Calculated properties

At the r²SCAN+U+rVV10 shifted to the HSE06 gap level, CsRbFe2Cl8 (space group C2/m) shows a refractive index at long wavelengths of 1.69, an electronic permittivity of 2.86, a refractive index at 589 nm of 1.74, a birefringence at long wavelengths of 0.026, a birefringence at 589 nm of 0.030 and a Abbe number of 17. According to r²SCAN+U+rVV10 shifted to the HSE06 gap, TlPuVCl6 (space group P-31c) has a refractive index at long wavelengths of 1.80, an electronic permittivity of 3.24, a refractive index at 589 nm of 1.84, a birefringence at long wavelengths of 0.047, a birefringence at 589 nm of 0.076 and a Abbe number of 16. At the r²SCAN+rVV10 shifted to the HSE06 gap level, GeSi2Se6 (space group C2/c) shows a refractive index at long wavelengths of 2.62, an electronic permittivity of 6.84, a refractive index at 589 nm of 2.88, a birefringence at long wavelengths of 0.153, a birefringence at 589 nm of 0.235 and an onset of direct absorption at 1 per μm of 2.45 eV. According to r²SCAN+rVV10 shifted to the HSE06 gap, C16H19BrO3S (space group P-1) has a refractive index at long wavelengths of 1.76, an electronic permittivity of 3.09, a refractive index at 589 nm of 1.80, a birefringence at long wavelengths of 0.288, a birefringence at 589 nm of 0.331 and a Abbe number of 26. According to r²SCAN+rVV10 shifted to the HSE06 gap, Cs2AgNbS4 (space group Fddd) has a refractive index at long wavelengths of 2.13, an electronic permittivity of 4.55, a refractive index at 589 nm of 2.26, a birefringence at long wavelengths of 0.114, a birefringence at 589 nm of 0.135 and a Abbe number of 11. At the r²SCAN shifted to the HSE06 gap level, Bi4Ru2O11 (space group P-1) shows a refractive index at long wavelengths of 3.03, an electronic permittivity of 9.19, a refractive index at 589 nm of 3.98, a birefringence at long wavelengths of 0.100, a birefringence at 589 nm of 0.817 and an onset of direct absorption at 1 per μm of 1.44 eV. According to r²SCAN shifted to the HSE06 gap, Ag5VO4F2 (space group Amm2) has a refractive index at long wavelengths of 2.19, an electronic permittivity of 4.80, a refractive index at 589 nm of 2.32, a birefringence at long wavelengths of 0.081, a birefringence at 589 nm of 0.127 and an onset of direct absorption at 1 per μm of 2.86 eV. At the r²SCAN+rVV10 shifted to the HSE06 gap level, C14H9Cl3N2 (space group P-1) shows a refractive index at long wavelengths of 1.85, an electronic permittivity of 3.41, a refractive index at 589 nm of 1.90, a birefringence at long wavelengths of 0.269, a birefringence at 589 nm of 0.307 and a Abbe number of 21. At the r²SCAN shifted to the HSE06 gap level, Cs2CdPdF6 (space group I4/mmm) shows a refractive index at long wavelengths of 1.62, an electronic permittivity of 2.63, a refractive index at 589 nm of 1.65, a birefringence at long wavelengths of 0.056, a birefringence at 589 nm of 0.058 and a Abbe number of 30. According to r²SCAN+rVV10 shifted to the HSE06 gap, RbBaUS4 (space group I4mm) has a refractive index at long wavelengths of 2.31, an electronic permittivity of 5.33, a refractive index at 589 nm of 2.54, a birefringence at long wavelengths of 0.042, a birefringence at 589 nm of 0.016 and an onset of direct absorption at 1 per μm of 2.43 eV. At the r²SCAN+rVV10 shifted to the HSE06 gap level, CsTlHgBr4 (space group P21/m) shows a refractive index at long wavelengths of 1.98, an electronic permittivity of 3.91, a refractive index at 589 nm of 2.05, a birefringence at long wavelengths of 0.093, a birefringence at 589 nm of 0.104 and a Abbe number of 17. At the r²SCAN+rVV10 shifted to the HSE06 gap level, C2H6TeI2 (space group C2/c) shows a refractive index at long wavelengths of 2.32, an electronic permittivity of 5.39, a refractive index at 589 nm of 2.94, a birefringence at long wavelengths of 1.156, a birefringence at 589 nm of 2.359 and an onset of direct absorption at 1 per μm of 2.34 eV. At the r²SCAN shifted to the HSE06 gap level, Ce4ThN5H4 (space group I-4) shows a refractive index at long wavelengths of 3.61, an electronic permittivity of 13.1, a refractive index at 589 nm of 3.74, a birefringence at long wavelengths of 0.062, a birefringence at 589 nm of 0.028 and an onset of direct absorption at 1 per μm of 0.45 eV. According to r²SCAN shifted to the HSE06 gap, K3PrSb2O6 (space group P-3m1) has a refractive index at long wavelengths of 1.85, an electronic permittivity of 3.43, a refractive index at 589 nm of 1.91, a birefringence at long wavelengths of 0.071, a birefringence at 589 nm of 0.090 and a Abbe number of 21.